F-43m CdS(110) on R-3m CuAlO2(01-12) | r2SCAN+rVV10 | work of separation: 0.808 J/m² | shortest distance across: 2.57 Å | interface dipole: 0.338 eV
C2/c SrSiO₃(101̄)/P6₃mc CdS(112̄0) interface | r2SCAN+rVV10 | work of separation: 0.600 J/m² | shortest distance across: 2.20 Å | interface dipole: -0.859 eV
P6₂22 TaGe₂(0001)/P6/mmm TiB₂(101̄1) interface | r2SCAN+rVV10 | work of separation: 3.35 J/m² | shortest distance across: 2.20 Å | contact potential: -0.10 eV
Fm3̄m NaCl(100)/I4/m Ga₂Te₅(101) interface | r2SCAN+rVV10 | work of separation: 0.170 J/m² | shortest distance across: 3.19 Å | interface dipole: -0.0857 eV